CsGdMnS3 (No. 63) was studied in r2SCAN+rVV10, where its shortest Mn–S bond length equals 2.35 Å, its shortest Gd–S bond length equals 2.78 Å and its shortest Cs–S bond length equals 3.52 Å.
Within r²SCAN, La2Ag2Ti3O10 (I4/mmm) is found to have a shortest Ti–O bond length of 1.75 Å, a shortest Ag–O bond length of 2.27 Å and a shortest La–O bond length of 2.54 Å.
Mn2Pt2O7 (No. 227) was studied in r2SCAN+U, where its shortest Pt–O bond length equals 1.97 Å and its shortest Mn–O bond length equals 2.12 Å.
SrLa2Y (No. 160) was studied in r²SCAN, where its shortest La–Y bond length equals 3.67 Å and its NN Sr–Sr separation equals 3.85 Å.
Within r²SCAN, Zr3NiIr2Al3 (No. 189) is found to have a shortest Ni–Al bond length of 2.46 Å, a shortest Ir–Al bond length of 2.73 Å and a shortest Zr–Ir bond length of 2.77 Å.
Within r2SCAN+rVV10, Ba6BiAs2Br3 (No. 12) is found to have a shortest Ba–As bond length of 3.24 Å, a shortest Ba–Bi bond length of 3.39 Å and a shortest Ba–Br bond length of 3.43 Å.
Within r2SCAN+rVV10, CsTiS2 (No. 40) is found to have a shortest Ti–S bond length of 2.33 Å and a shortest Cs–S bond length of 3.51 Å.
Within r²SCAN, Ru2InGe (No. 123) is found to have a shortest Ru–Ge bond length of 2.59 Å and a shortest Ru–In bond length of 2.80 Å.
La2BiF11 (No. 72) was studied in r²SCAN, where its shortest Bi–F bond length equals 2.10 Å and its shortest La–F bond length equals 2.25 Å.
Within r²SCAN, SrPdIn5 (No. 123) is found to have a shortest Pd–In bond length of 2.82 Å, a NN In–In separation of 3.00 Å and a shortest Sr–In bond length of 3.34 Å.
Pd3VTe4 (No. 160) was studied in r2SCAN+rVV10, where its shortest V–Te bond length equals 2.57 Å and its shortest Pd–Te bond length equals 2.61 Å.
Within r²SCAN, ScRu5Ga6 (Immm) is found to have a shortest Ru–Ga bond length of 2.54 Å and a shortest Sc–Ga bond length of 2.75 Å.
Within r2SCAN+rVV10, C9H11BBrF4FeO2Sb (No. 2) is found to have a shortest H–C bond length of 1.08 Å, a shortest C–O bond length of 1.15 Å, a shortest B–F bond length of 1.39 Å, a shortest Fe–C bond length of 1.75 Å, a shortest Sb–C bond length of 2.12 Å and a shortest Sb–Br bond length of 2.54 Å.
Within r2SCAN+rVV10, Cs2TlBaBr6 (No. 14) is found to have a shortest Tl–Br bond length of 2.95 Å, a shortest Ba–Br bond length of 3.15 Å and a shortest Cs–Br bond length of 3.59 Å.
CuZnP2O7 (P-1) was studied in r²SCAN, where its shortest P–O bond length equals 1.50 Å, its shortest Cu–O bond length equals 1.93 Å and its shortest Zn–O bond length equals 2.01 Å.
Within r²SCAN, KPbInF6 (No. 74) is found to have a shortest In–F bond length of 2.05 Å, a shortest Pb–F bond length of 2.40 Å and a shortest K–F bond length of 2.92 Å.
VWRh6 (P-6m2) was studied in r²SCAN, where its shortest V–Rh bond length equals 2.66 Å, its NN Rh–Rh separation equals 2.67 Å and its shortest W–Rh bond length equals 2.67 Å.
Within r²SCAN, YFe2C2 (No. 139) is found to have a shortest Fe–C bond length of 1.91 Å and a shortest Y–C bond length of 2.87 Å.
Within r2SCAN+rVV10, RbTaCl6 (No. 166) is found to have a shortest Ta–Cl bond length of 2.35 Å and a shortest Rb–Cl bond length of 3.50 Å.
Fr2LiAlBi2 (No. 72) was studied in r2SCAN+rVV10, where its shortest Al–Bi bond length equals 2.82 Å, its shortest Li–Bi bond length equals 3.03 Å and its shortest Fr–Bi bond length equals 3.86 Å.
Within r2SCAN+rVV10, Ba2CdSe3 (Pnma) is found to have a shortest Cd–Se bond length of 2.63 Å and a shortest Ba–Se bond length of 3.23 Å.
Within r²SCAN, Sc5FeZn4 (No. 123) is found to have a shortest Sc–Fe bond length of 2.80 Å and a shortest Sc–Zn bond length of 2.87 Å.
Rh2PtInB (No. 123) was studied in r²SCAN, where its shortest Pt–B bond length equals 2.07 Å, its shortest Rh–B bond length equals 2.07 Å and its shortest Pt–In bond length equals 2.93 Å.
La3PtAg2 (No. 65) was studied in r²SCAN, where its shortest La–Pt bond length equals 3.01 Å and its shortest La–Ag bond length equals 3.21 Å.